Hg4SSeTe2 [Pm] by GGA-PBE -> unit cell volume 262.7 Å³, number of formula units Z 1
Ba3SnO4 [Pmn2_1] by r²SCAN -> cell volume 324.0 Å³, number of formula units Z 2
KPt2S3 [R-3m] by PET-OMAD-S (machine-learned potential) -> volume of the unit cell (hexagonal axes) 822.6 Å³, number of atoms in the cell 36
1T-platinum(IV) selenide [P-3m1] by LDA -> volume of the unit cell 58.00 Å³, number of atoms in the cell 3, volume per atom 19.33 Å³
diselenium pentoxide (Se2O5) [P2_1/c] by r²SCAN+D4 -> unit cell volume 430.1 Å³, number of formula units Z 4, volume per atom 15.36 Å³
Sc2Zn2In [Cmmm] by r²SCAN -> unit cell volume (10 atoms) 192.0 Å³, volume per atom 19.20 Å³
aluminium nitride (AlN) [F-43m] by HSE -> cell volume V 83.13 Å³, number of formula units Z 4
EuAl2Si2O8 [P-3c1] by r²SCAN -> volume of the unit cell 355.7 Å³, number of formula units Z 2, volume per atom 13.68 Å³
Tb2Al3C3H2 [R3m] by r²SCAN -> unit-cell volume (hexagonal axes, 30 atoms) 366.0 Å³
cobalt(II) niobate (CoNb2O6) [Pbcn] by r²SCAN -> cell volume V (36 atoms) 406.4 Å³
La5Rh2O12 [C2/m] by r²SCAN -> unit cell volume (Z = 2) 579.9 Å³
alpha-quartz-type beryllium difluoride by r²SCAN (remark: doubtful) -> unit cell volume (Z = 3) 96.95 Å³
SrSnO2 [P4mm] by r²SCAN (remark: doubtful: it relaxed to a cell whose proportions differ from the given one's by over 8%) -> cell volume V 71.97 Å³, number of atoms in the cell 4, volume per atom 17.99 Å³
Cd3SSe2 [Cmc2_1] by GGA-PBEsol (remark: doubtful) -> unit cell volume 646.4 Å³, number of formula units Z 4
trigonal tellurium [P3_121] by LDA -> cell volume 94.29 Å³, number of atoms in the cell 3
Cs2SN2 [R-3m] by SCAN -> unit-cell volume (hexagonal axes) 430.0 Å³, number of formula units Z 3
ZrAuAl2 [P4/mmm] by EAM (force field) (remark: doubtful: it relaxed to a cell whose proportions differ from the given one's by over 8%) -> cell volume V (Z = 1) 75.77 Å³
RbLi2AsS4 [I-42m] by r²SCAN -> cell volume 377.1 Å³, number of atoms in the cell 16, volume per atom 23.57 Å³
La9Rh2Sn3 [P-3m1] by PET-OMat-S (machine-learned potential) -> cell volume V 458.7 Å³, number of atoms in the cell 14
Cd4SSe3 [R3m] by PET-OMat-S (machine-learned potential) -> unit cell volume (hexagonal axes) 694.3 Å³, number of formula units Z 3, volume per atom 28.93 Å³
PdTa2O6 [Cmmm] by r²SCAN -> cell volume 430.3 Å³, number of formula units Z 4, volume per atom 11.95 Å³
Ti2Se [P63/mmc] by LDA -> unit-cell volume 99.19 Å³, number of formula units Z 2, volume per atom 16.53 Å³
Eu2SrCl6 [P4_2/mnm] by PBE+U -> unit cell volume (18 atoms) 615.1 Å³, volume per atom 34.17 Å³
Pt11GaS24 [R-3] by rev-vdW-DF2 -> volume of the unit cell (hexagonal axes, Z = 3) 1949 Å³